Calculated properties

We ran Boltzmann equation in r2SCAN on Cu2ZnGeO4 (P2/m) (temperature: 300) and found that its κl,avg (300 K, phonon BTE, r2SCAN) is 13.54 W/m-K, its lowest directional κL at 300 K (r2SCAN) is 8.28 W/m-K, its lattice thermal conductivity anisotropy κ_max/κ_min at 300 K (r2SCAN) is 2.5, its mode-averaged phonon linewidth normalized by frequency at 300 K with the r2SCAN meta-GGA is 1.9 % and its fractional contribution of intermode tunnelling to κph at T = 300 K from the phonon Boltzmann equation in r2SCAN is 2.00 %.
We ran HSE06 on the point defect Ta_C in CN₄Si₂ (Aea2) and found that its emission linewidth at 300 K for hole capture by the 0 charge state is 1.01 eV.
We ran r2SCAN on F₆RbTa (Fm3̄m) (+1% uniaxial strain along [001]) and found that its density is 2.979 g/cm^3, its mean distance to the closest neighbouring atom is 2.020 Å, its shortest bond length from Ta to its first coordination sphere is 1.907 Å, its first-shell Ta bond distance (max.) is 1.908 Å and its mean transverse strain ε_trans is -0.053 %.
When C16H26Cl2N2O16 (P-1) is calculated with r2SCAN+rVV10, the principal EFG component Vzz at the N site is -3.59 ×10²¹ V/m², the quadrupole asymmetry parameter for nitrogen is 0.19, the N quadrupolar coupling constant CQ (absolute value) is 1.77 MHz, the highest zero-field quadrupole resonance frequency of the N nuclei is 1.41 MHz, the principal EFG component Vzz at the Cl site is 0.88 ×10²¹ V/m² and the quadrupole asymmetry parameter for chlorine is 0.98.
When Fe₄IrMnSi₂ (P4̄m2) is calculated with r2SCAN, the real permittivity ε′ at 633 nm is 2.2 and the ε″(633 nm) is 22.
We ran r2SCAN on the (10-10) surface of BaIr2In9 (P6/mmm) (ending in 2 In over Ir and, on the other side, ending in BaIn over 2 In) and found that its average surface energy is 0.78 J m-2 and its mean tensile surface stress averaged over in-plane directions is 0.8 N/m.
We ran r2SCAN on KLiPuS₃ (Cmcm) and found that its centroid of the occupied S 3p PDOS (E_VBM = 0) is -1.90 eV.
We ran r2SCAN+rVV10 on BaPd2Bi2 (P4/nmm) and found that its absorption cross section per unit volume of a small sphere in water from 400 to 700 nm is 25 μm²/μm³ and its absorption cross section per unit volume of a small sphere in water from 700 to 1350 nm is 7.3 μm²/μm³.
We ran r2SCAN with spin–orbit coupling on hole transport in BaMgS₂ (Pmmn) and found that its absolute Seebeck coefficient S(T = 900 K) at doping level N = 1e+18 cm⁻³ is 788 uV/K, its absolute Seebeck coefficient S(T = 900 K) at doping level N = 1e+19 cm⁻³ is 590 uV/K, its absolute Seebeck coefficient S(T = 900 K) at doping level N = 1e+20 cm⁻³ is 396 uV/K and its absolute Seebeck coefficient S(T = 900 K) at doping level N = 1e+21 cm⁻³ is 219 uV/K.
We ran r2SCAN on Yb2Zn(SO4)2(TeO3)2 (P-1) and found that its electron effective mass m* is 37.00 m₀.
We ran r2SCAN on Hf₂P₂V₃ (C2/m) and found that its second-order elastic constant C44 is 129 GPa, its second-order elastic constant C55 is 113 GPa, its second-order elastic constant C66 is 137 GPa, its second-order elastic constant C15 is 1.8 GPa, its second-order elastic constant C25 is 10.1 GPa and its second-order elastic constant C35 is 11.8 GPa.
We ran r2SCAN on PtSc₆Se₅ (C2/m) and found that its per-atom electron population of the occupied Pt(5d) states is 8.8, its Pt 5d-band center vs. EF (occupied states) is -3.99 eV, its per-atom electron population of the occupied Sc(3d) states is 1.9, its Sc 3d-band center vs. EF (occupied states) is -2.88 eV, its per-atom electron population of the occupied Se(4p) states is 4.8 and its Se 4p-band center vs. EF (occupied states) is -4.76 eV.
When Ba3TbInS6 (R-3c) is calculated with HSE06 (remark: 4f levels left out), the calculated min. direct gap is 3.61 eV.
We ran GW (G0W0@HSE06) on CdPb₃Se₄ (Amm2) (at 4 GPa) and found that its strong-absorption onset (α = 10 μm⁻¹) is 1.911 eV, its reflectance (589 nm) is 48.32 %, its n at 193 nm is 1.198 and its extinction coefficient k at 193 nm is 2.055.
We ran r2SCAN+rVV10 on C₂H₃N₅O₂ (P2₁2₁2₁) and found that its electron effective mass m* is 11.00 m₀.
When InPd₄Sc₂Y (R3̄m) is calculated with r2SCAN, the real permittivity ε′ at 633 nm is -3.8 and the ε″(633 nm) is 7.9.
When PSe (C2/m) (at 300 K) is calculated with r2SCAN+rVV10, the upper cut-off frequency enclosing 50% of the integrated spectral thermal conductivity κ(ω) for 100 nm grains is 78 cm^-1 and the upper cut-off frequency enclosing 90% of the integrated spectral thermal conductivity κ(ω) for 100 nm grains is 150 cm^-1.
We ran LDA on the (100) surface of LaAg2Si2 (I4/mmm) (4.3 Å film) and found that its electronic density of states near the Fermi level (within about 0.2 eV) is 0.405 states/eV per atom.
We ran r2SCAN on Li₄O₆RhSb (C2) (at 300 K) and found that its κ_lat (a axis) is 3.9 W/m-K, its lattice thermal conductivity along the b axis is 3.8 W/m-K and its κL along c is 3.0 W/m-K.
When As₂BaIn₂ (R3̄m) is calculated with r2SCAN+rVV10, the lightness (L*) is 71, the CIELAB a* is 1, the CIELAB b* is -3 and the CIE 1976 a,b chroma is 3.
When C₄Nb₆Ni (Cmcm) is calculated with r2SCAN, the mean atoms-in-molecules (AIM) charge on Nb is 1.49 e, the mean atoms-in-molecules (AIM) charge on Ni is -1.41 e and the mean atoms-in-molecules (AIM) charge on C is -1.87 e.
When NaO₁₂P₃Zr₂ (R3̄c) (at 300 K) is calculated with r2SCAN, the median vg of heat-carrying phonons is 3.1 km s⁻¹.
We ran PBEsol with spin–orbit coupling on Al₂BaIr (Cmcm) and found that its ħω_p is 3.2 eV, its Fermi-surface rms of the electron group velocity is 0.43 ×10⁶ m/s, its DOS at EF summed over both spin channels is 0.49 per eV per atom, its total e–ph coupling constant is 0.42, its transport e-ph coupling strength (λtr) is 0.42 and its phonon energy at 50% of the integrated transport EPC strength λtr is 12 meV.
We ran r2SCAN on Ga₆Gd (P4/nbm) and found that its gadolinium 5d density of states at the Fermi energy per eV per gadolinium atom is 0.25, its gadolinium 4f density of states at the Fermi energy per eV per gadolinium atom is 0.039, its gallium 4s density of states at the Fermi energy per eV per gallium atom is 0.028 and its gallium 4p density of states at the Fermi energy per eV per gallium atom is 0.079.
When holes in orthorhombic SiP2 (Pbam) is calculated with HSE06 with spin–orbit coupling, the absolute Seebeck coefficient S(T = 900 K) at doping level N = 1e+18 cm⁻³ is 692 uV/K, the absolute Seebeck coefficient S(T = 900 K) at doping level N = 1e+19 cm⁻³ is 494 uV/K, the absolute Seebeck coefficient S(T = 900 K) at doping level N = 1e+20 cm⁻³ is 298 uV/K and the absolute Seebeck coefficient S(T = 900 K) at doping level N = 1e+21 cm⁻³ is 121 uV/K.
We ran r2SCAN on Tm2Mo3Si4 (P21/c) and found that its shear modulus is 109 GPa and its modulus of elasticity in tension is 269 GPa.
When the 1L SnS₂/Cd(101̄0) interface is calculated with r2SCAN+rVV10 with HSE06 band edges (remark: this method failed a lab check: a barrier's change between two contacts, against spectra), the n-SBH is 0.142 eV and the p-SBH is 2.32 eV.
We ran MACE-MPA-0 (machine-learned potential) on RuTa₂W₂ (I4/mmm) (remark: without LO-TO splitting) and found that its top zone-centre optical mode is 179 cm^-1.
We ran r2SCAN+rVV10 with HSE06 band edges on the point defect Mg_Ga in AgGaTe₂ (I4̄2d) (in the growth that favours it most) and found that its defect formation energy with EF halfway between the VBM and CBM is 0.17 eV.
When Ga₄Ta₅ (P6₃/mcm) is calculated with r2SCAN, the lightness (L*) is 77, the CIELAB a* is 2, the CIELAB b* is 5 and the CIE 1976 a,b chroma is 5.
We ran r2SCAN and HSE06 on CoCsK₂O₂ (I4/mmm) and found that its high-frequency dielectric constant is 3.56, its lattice contribution to the permittivity ε_latt is 7.07, its n is 1.89, its birefringence is 0.167, its sub-gap reflectivity R is 0.094 and its optical polarizability is 14.8 Å³ per formula unit.
We ran HSE06 on AuMgP (P6₃/mmc) and found that its calculated energy gap is 0.0 eV.